DFT results

Formula  Symmetry  Method  Total magnetic moment per formula unit [μB]
TiCoPtAl  F-43m  LDA  0.88